DFT results

* Ni$_{4}$CuLa$_{5}$Sr$_{5}$O$_{20}$ (P1), S$_{i}$ center: r2SCAN single-atom sulfur binding energy in the host -2.03 eV, partial atomic volume of a single added S atom 38.6 Å3, net cell magnetic moment change ΔM for one added S atom 4 Bohr magnetons
* Al$_{19}$Co$_{6}$ (C2/m), S$_{i}$ center: r2SCAN single-atom sulfur binding energy in the host 0.01 eV, partial atomic volume of a single added S atom 9.0 Å3, net cell magnetic moment change ΔM for one added S atom 0.00 Bohr magnetons